r2SCAN meta-GGA run on Au7ZnAl2 [I4/mmm] finished: shear modulus = 21.6 GPa, Young's modulus = 61.2 GPa, Poisson ratio = 0.42, density = 14 g/cm³, hydrostatic bulk modulus = 126 GPa, universal anisotropy index = 3.7
r2SCAN meta-GGA run on Ti6Pt7Al16 [Fm-3m] finished: shear modulus = 76 GPa, Young's modulus = 196 GPa
r2SCAN meta-GGA run on Mg8Au [I4/mmm] finished: shear modulus = 14.9 GPa, Young's modulus = 40.4 GPa, Poisson ratio = 0.36, density = 3.46 g/cm³, hydrostatic bulk modulus = 47.4 GPa, universal anisotropy index = 24
r²SCAN+rVV10 run on C2H10F10N2Np2 [C2/c] finished: shear modulus = 24.1 GPa, Young's modulus = 63.7 GPa, Poisson ratio = 0.32, density = 5.00 g/cm³, hydrostatic bulk modulus = 53.2 GPa, universal anisotropy index = 1.7
r2SCAN meta-GGA run on CaAuAl3 [I4mm] finished: shear modulus = 38.4 GPa, Young's modulus = 99.2 GPa, Poisson ratio = 0.29, density = 5.24 g/cm³, hydrostatic bulk modulus = 78.7 GPa, universal anisotropy index = 0.33
r2SCAN meta-GGA run on NiRhIr [Imm2] finished: shear modulus = 145 GPa, Young's modulus = 374 GPa, Poisson ratio = 0.29, density = 15.2 g/cm³, hydrostatic bulk modulus = 297 GPa, universal anisotropy index = 0.39
r2SCAN meta-GGA run on YRu2Al10 [Cmcm] finished: shear modulus = 75.4 GPa, Young's modulus = 188 GPa, Poisson ratio = 0.25, density = 4.45 g/cm³, hydrostatic bulk modulus = 124 GPa, universal anisotropy index = 0.19
r2SCAN meta-GGA run on Mg7SiN6 [Ibam] finished: shear modulus = 90.1 GPa, Young's modulus = 220 GPa, Poisson ratio = 0.22, density = 2.96 g/cm³, hydrostatic bulk modulus = 127 GPa, universal anisotropy index = 0.48
r2SCAN meta-GGA run on TiCo2Be [P4/mmm] finished: shear modulus = 100 GPa, Young's modulus = 250 GPa
r2SCAN meta-GGA run on La2Pt2O5 [P42/m] finished: shear modulus = 58.4 GPa, Young's modulus = 155 GPa, Poisson ratio = 0.33, density = 9.73 g/cm³, hydrostatic bulk modulus = 148 GPa, universal anisotropy index = 0.25
r2SCAN meta-GGA run on Sr4ZnGa2 [I4/mmm] finished: shear modulus = 18.2 GPa, Young's modulus = 44.4 GPa, Poisson ratio = 0.22, density = 3.94 g/cm³, hydrostatic bulk modulus = 26.2 GPa, universal anisotropy index = 0.04
r²SCAN+U+rVV10 run on C4H14Br2N2NiO6 [P21/c] finished: shear modulus = 12.8 GPa, Young's modulus = 33.2 GPa, Poisson ratio = 0.30, density = 2.41 g/cm³, hydrostatic bulk modulus = 25.9 GPa, universal anisotropy index = 1.1
r2SCAN meta-GGA run on ScNiIn2 [Cmcm] finished: shear modulus = 44.5 GPa, Young's modulus = 116 GPa, Poisson ratio = 0.30, density = 7.29 g/cm³, hydrostatic bulk modulus = 97.5 GPa, universal anisotropy index = 1.5
r2SCAN meta-GGA run on GeOS [I212121] finished: shear modulus = 21 GPa, Young's modulus = 50 GPa
r2SCAN meta-GGA run on Ca2IrSi2 [C2/m] finished: shear modulus = 52.3 GPa, Young's modulus = 127 GPa, Poisson ratio = 0.21, density = 5.33 g/cm³, hydrostatic bulk modulus = 69.3 GPa, universal anisotropy index = 0.66
r²SCAN+rVV10 run on CsAgMgS2 [Cmme] finished: shear modulus = 12.7 GPa, Young's modulus = 32.7 GPa, Poisson ratio = 0.29, density = 4.09 g/cm³, hydrostatic bulk modulus = 26.1 GPa, universal anisotropy index = 0.29
r²SCAN+rVV10 run on La6As5Se [C2/m] finished: shear modulus = 44.3 GPa, Young's modulus = 110 GPa, Poisson ratio = 0.25, density = 6.10 g/cm³, hydrostatic bulk modulus = 73.1 GPa, universal anisotropy index = 0.96
r²SCAN+rVV10 run on MgSiAsP [Cc] finished: shear modulus = 34 GPa, Young's modulus = 89 GPa
r2SCAN meta-GGA run on Ir2Ga9 [P21/c] finished: shear modulus = 63.5 GPa, Young's modulus = 159 GPa, Poisson ratio = 0.25, density = 9.30 g/cm³, hydrostatic bulk modulus = 105 GPa, universal anisotropy index = 0.59
r2SCAN meta-GGA run on V3C [Pmmn] finished: shear modulus = 110 GPa, Young's modulus = 282 GPa, Poisson ratio = 0.29, density = 5.94 g/cm³, hydrostatic bulk modulus = 219 GPa, universal anisotropy index = 0.14
r2SCAN meta-GGA run on braggite (PdPt3S4) finished: shear modulus = 50.2 GPa, Young's modulus = 136 GPa, Poisson ratio = 0.35, density = 9.92 g/cm³, hydrostatic bulk modulus = 155 GPa, universal anisotropy index = 0.47
r2SCAN meta-GGA run on BaSrAu2 [P4/mmm] finished: shear modulus = 16.9 GPa, Young's modulus = 44.6 GPa, Poisson ratio = 0.31, density = 8.68 g/cm³, hydrostatic bulk modulus = 40.0 GPa, universal anisotropy index = 0.03
r2SCAN meta-GGA run on Zr3TaSi2 [Fmm2] finished: shear modulus = 110 GPa, Young's modulus = 266 GPa, Poisson ratio = 0.21, density = 7.70 g/cm³, hydrostatic bulk modulus = 152 GPa, universal anisotropy index = 0.13
r²SCAN+U run on Fe2O(SO4)2 [C2/m] finished: shear modulus = 36 GPa, Young's modulus = 89 GPa